Calculated properties

half-Heusler YNiSb, conduction-band electrons | r2SCAN+SOC (remark: The undoped crystal's own electrons and holes change the coefficient by 10 μV/K or more up to 10¹⁹ per cm³ at 600 K and up to 10²⁰ at 900 K, and the second set's often at heavier doping and lower temperature too. Those values, of which some even have their sign reversed, hang on the gap, and on giving electrons and holes the same relaxation time. HSE06 gives these bands a gap of 0.39 eV) | Seebeck coefficient S at T = 300 K and doping concentration 1e+18 cm⁻³ -611 uV/K | Seebeck coefficient S at T = 300 K and doping concentration 1e+19 cm⁻³ -417 uV/K | Seebeck coefficient S at T = 300 K and doping concentration 1e+20 cm⁻³ -222 uV/K | Seebeck coefficient S at T = 300 K and doping concentration 1e+21 cm⁻³ -63 uV/K
C14H16N14Zn (C2/m, no. 12), hole carriers | HSE06+SOC (remark: The holes are so heavy that they may hop rather than move in bands, which the calculation assumes) | Seebeck coefficient S at T = 300 K and doping concentration 1e+18 cm⁻³ 726 uV/K | Seebeck coefficient S at T = 300 K and doping concentration 1e+19 cm⁻³ 528 uV/K | Seebeck coefficient S at T = 300 K and doping concentration 1e+20 cm⁻³ 329 uV/K | Seebeck coefficient S at T = 300 K and doping concentration 1e+21 cm⁻³ 123 uV/K
SrAl2Ge2O8 (P-3), holes | HSE06+SOC (remark: The holes are so heavy that they may hop rather than move in bands, which the calculation assumes) | Seebeck coefficient S at T = 300 K and doping concentration 1e+18 cm⁻³ 764 uV/K | Seebeck coefficient S at T = 300 K and doping concentration 1e+19 cm⁻³ 565 uV/K | Seebeck coefficient S at T = 300 K and doping concentration 1e+20 cm⁻³ 367 uV/K | Seebeck coefficient S at T = 300 K and doping concentration 1e+21 cm⁻³ 165 uV/K
ordered Hf0.5Ti0.5S3 (Pm, no. 6), conduction-band electrons | HSE06+SOC | Seebeck coefficient S at T = 300 K and doping concentration 1e+18 cm⁻³ -538 uV/K | Seebeck coefficient S at T = 300 K and doping concentration 1e+19 cm⁻³ -341 uV/K | Seebeck coefficient S at T = 300 K and doping concentration 1e+20 cm⁻³ -156 uV/K | Seebeck coefficient S at T = 300 K and doping concentration 1e+21 cm⁻³ -35 uV/K
ilmenite-type MgSnO3 (R-3, no. 148), hole carriers | HSE06+SOC | Seebeck coefficient S at T = 300 K and doping concentration 1e+18 cm⁻³ 745 uV/K | Seebeck coefficient S at T = 300 K and doping concentration 1e+19 cm⁻³ 547 uV/K | Seebeck coefficient S at T = 300 K and doping concentration 1e+20 cm⁻³ 350 uV/K | Seebeck coefficient S at T = 300 K and doping concentration 1e+21 cm⁻³ 168 uV/K
LaAgTiO4 (P4/nmm), holes | r2SCAN+SOC | Seebeck coefficient S at T = 300 K and doping concentration 1e+18 cm⁻³ 667 uV/K | Seebeck coefficient S at T = 300 K and doping concentration 1e+19 cm⁻³ 468 uV/K | Seebeck coefficient S at T = 300 K and doping concentration 1e+20 cm⁻³ 270 uV/K | Seebeck coefficient S at T = 300 K and doping concentration 1e+21 cm⁻³ 83 uV/K
RhSbAs (P21/c), electrons | HSE06+SOC | Seebeck coefficient S at T = 300 K and doping concentration 1e+18 cm⁻³ -486 uV/K | Seebeck coefficient S at T = 300 K and doping concentration 1e+19 cm⁻³ -292 uV/K | Seebeck coefficient S at T = 300 K and doping concentration 1e+20 cm⁻³ -125 uV/K | Seebeck coefficient S at T = 300 K and doping concentration 1e+21 cm⁻³ -70 uV/K
Ga2Te5 (I4/m, no. 87), conduction-band electrons | r2SCAN+SOC (remark: The undoped crystal's own electrons and holes change the coefficient by 10 μV/K or more up to 10¹⁸ per cm³ at 900 K, and the second set's often at heavier doping and lower temperature too. Those values hang on the gap, and on giving electrons and holes the same relaxation time. r2SCAN usually makes a gap too narrow. HSE06 gives these bands a gap of 1.44 eV) | Seebeck coefficient S at T = 300 K and doping concentration 1e+18 cm⁻³ -440 uV/K | Seebeck coefficient S at T = 300 K and doping concentration 1e+19 cm⁻³ -251 uV/K | Seebeck coefficient S at T = 300 K and doping concentration 1e+20 cm⁻³ -107 uV/K | Seebeck coefficient S at T = 300 K and doping concentration 1e+21 cm⁻³ -49 uV/K
LaBi5O9 (Cm, no. 8), hole carriers | HSE06+SOC | Seebeck coefficient S at T = 300 K and doping concentration 1e+18 cm⁻³ 699 uV/K | Seebeck coefficient S at T = 300 K and doping concentration 1e+19 cm⁻³ 501 uV/K | Seebeck coefficient S at T = 300 K and doping concentration 1e+20 cm⁻³ 300 uV/K | Seebeck coefficient S at T = 300 K and doping concentration 1e+21 cm⁻³ 86 uV/K
trirutile MgSb2O6, hole carriers | r2SCAN+SOC | Seebeck coefficient S at T = 300 K and doping concentration 1e+18 cm⁻³ 550 uV/K | Seebeck coefficient S at T = 300 K and doping concentration 1e+19 cm⁻³ 353 uV/K | Seebeck coefficient S at T = 300 K and doping concentration 1e+20 cm⁻³ 170 uV/K
KHoS2 (R-3m, no. 166), hole carriers | hybrid DFT (HSE06) | Seebeck coefficient S at T = 300 K and doping concentration 1e+18 cm⁻³ 558 uV/K | Seebeck coefficient S at T = 300 K and doping concentration 1e+19 cm⁻³ 362 uV/K | Seebeck coefficient S at T = 300 K and doping concentration 1e+20 cm⁻³ 178 uV/K | Seebeck coefficient S at T = 300 K and doping concentration 1e+21 cm⁻³ 42 uV/K
Bi2Ge3S6 (C2/m), holes | HSE06+SOC | Seebeck coefficient S at T = 300 K and doping concentration 1e+18 cm⁻³ 353 uV/K | Seebeck coefficient S at T = 300 K and doping concentration 1e+19 cm⁻³ 187 uV/K | Seebeck coefficient S at T = 300 K and doping concentration 1e+20 cm⁻³ 115 uV/K
Cu2ZrTe3 (C2/m, no. 12), conduction-band electrons | r2SCAN+SOC (remark: The undoped crystal's own electrons and holes change the coefficient by 10 μV/K or more up to 10²⁰ per cm³ at 300 K, up to 10²⁰ at 600 K and up to 10²⁰ at 900 K, and the second set's often at heavier doping and lower temperature too. Those values hang on the overlap, and on giving electrons and holes the same relaxation time. r2SCAN can close a real gap. HSE06 gives these bands a gap of 0.19 eV) | Seebeck coefficient S at T = 300 K and doping concentration 1e+18 cm⁻³ -7 uV/K | Seebeck coefficient S at T = 300 K and doping concentration 1e+19 cm⁻³ -19 uV/K | Seebeck coefficient S at T = 300 K and doping concentration 1e+20 cm⁻³ -85 uV/K | Seebeck coefficient S at T = 300 K and doping concentration 1e+21 cm⁻³ -15 uV/K
Ba2LaTaO6 (C2/m), electrons | r2SCAN+SOC | Seebeck coefficient S at T = 300 K and doping concentration 1e+18 cm⁻³ -590 uV/K | Seebeck coefficient S at T = 300 K and doping concentration 1e+19 cm⁻³ -392 uV/K | Seebeck coefficient S at T = 300 K and doping concentration 1e+20 cm⁻³ -200 uV/K | Seebeck coefficient S at T = 300 K and doping concentration 1e+21 cm⁻³ -73 uV/K
SrAgScSe3 (P2_1/m, no. 11), conduction-band electrons | r2SCAN+SOC (remark: The undoped crystal's own electrons and holes change the coefficient by 10 μV/K or more up to 10¹⁸ per cm³ at 900 K, and the second set's often at heavier doping and lower temperature too. Those values hang on the gap, and on giving electrons and holes the same relaxation time. r2SCAN usually makes a gap too narrow. HSE06 gives these bands a gap of 1.40 eV) | Seebeck coefficient S at T = 300 K and doping concentration 1e+18 cm⁻³ -453 uV/K | Seebeck coefficient S at T = 300 K and doping concentration 1e+19 cm⁻³ -260 uV/K | Seebeck coefficient S at T = 300 K and doping concentration 1e+20 cm⁻³ -99 uV/K | Seebeck coefficient S at T = 300 K and doping concentration 1e+21 cm⁻³ -22 uV/K
BiCuSF2 (Cmcm), electrons | HSE06+SOC | Seebeck coefficient S at T = 300 K and doping concentration 1e+18 cm⁻³ -441 uV/K | Seebeck coefficient S at T = 300 K and doping concentration 1e+19 cm⁻³ -247 uV/K | Seebeck coefficient S at T = 300 K and doping concentration 1e+20 cm⁻³ -90 uV/K | Seebeck coefficient S at T = 300 K and doping concentration 1e+21 cm⁻³ -35 uV/K
Ca2In2S5 (P-3m1, no. 164), hole carriers | r2SCAN+SOC (remark: The undoped crystal's own electrons and holes change the coefficient by 10 μV/K or more up to 10¹⁸ per cm³ at 900 K, and the second set's often at heavier doping and lower temperature too. Those values hang on the gap, and on giving electrons and holes the same relaxation time. r2SCAN usually makes a gap too narrow. HSE06 gives these bands a gap of 1.64 eV) | Seebeck coefficient S at T = 300 K and doping concentration 1e+18 cm⁻³ 537 uV/K | Seebeck coefficient S at T = 300 K and doping concentration 1e+19 cm⁻³ 341 uV/K | Seebeck coefficient S at T = 300 K and doping concentration 1e+20 cm⁻³ 168 uV/K | Seebeck coefficient S at T = 300 K and doping concentration 1e+21 cm⁻³ 35 uV/K
orthorhombic CaSnO3, conduction-band electrons | r2SCAN+SOC | Seebeck coefficient S at T = 300 K and doping concentration 1e+18 cm⁻³ -380 uV/K | Seebeck coefficient S at T = 300 K and doping concentration 1e+19 cm⁻³ -192 uV/K | Seebeck coefficient S at T = 300 K and doping concentration 1e+20 cm⁻³ -58 uV/K
SmBi (Fm-3m), electrons | hybrid DFT (HSE06) | Seebeck coefficient S at T = 300 K and doping concentration 1e+18 cm⁻³ -4 uV/K | Seebeck coefficient S at T = 300 K and doping concentration 1e+19 cm⁻³ -4 uV/K | Seebeck coefficient S at T = 300 K and doping concentration 1e+20 cm⁻³ -5 uV/K | Seebeck coefficient S at T = 300 K and doping concentration 1e+21 cm⁻³ -8 uV/K
BaCaSi (Pnma, no. 62), hole carriers | HSE06+SOC | Seebeck coefficient S at T = 300 K and doping concentration 1e+18 cm⁻³ 602 uV/K | Seebeck coefficient S at T = 300 K and doping concentration 1e+19 cm⁻³ 403 uV/K | Seebeck coefficient S at T = 300 K and doping concentration 1e+20 cm⁻³ 206 uV/K | Seebeck coefficient S at T = 300 K and doping concentration 1e+21 cm⁻³ 67 uV/K
PbS3 (P21/m), electrons | HSE06+SOC | Seebeck coefficient S at T = 300 K and doping concentration 1e+18 cm⁻³ -394 uV/K | Seebeck coefficient S at T = 300 K and doping concentration 1e+19 cm⁻³ -207 uV/K | Seebeck coefficient S at T = 300 K and doping concentration 1e+20 cm⁻³ -80 uV/K | Seebeck coefficient S at T = 300 K and doping concentration 1e+21 cm⁻³ -17 uV/K
MgZnS2 (R3m), holes | HSE06+SOC | Seebeck coefficient S at T = 300 K and doping concentration 1e+18 cm⁻³ 591 uV/K | Seebeck coefficient S at T = 300 K and doping concentration 1e+19 cm⁻³ 396 uV/K | Seebeck coefficient S at T = 300 K and doping concentration 1e+20 cm⁻³ 216 uV/K | Seebeck coefficient S at T = 300 K and doping concentration 1e+21 cm⁻³ 87 uV/K
sodalite-type Ca4Al6O13, hole carriers | HSE06+SOC (remark: The holes are so heavy that they may hop rather than move in bands, which the calculation assumes) | Seebeck coefficient S at T = 300 K and doping concentration 1e+18 cm⁻³ 826 uV/K | Seebeck coefficient S at T = 300 K and doping concentration 1e+19 cm⁻³ 628 uV/K | Seebeck coefficient S at T = 300 K and doping concentration 1e+20 cm⁻³ 430 uV/K | Seebeck coefficient S at T = 300 K and doping concentration 1e+21 cm⁻³ 229 uV/K
SrLa2S2F4 (I4/mmm), electrons | r2SCAN+SOC | Seebeck coefficient S at T = 300 K and doping concentration 1e+18 cm⁻³ -465 uV/K | Seebeck coefficient S at T = 300 K and doping concentration 1e+19 cm⁻³ -271 uV/K | Seebeck coefficient S at T = 300 K and doping concentration 1e+20 cm⁻³ -104 uV/K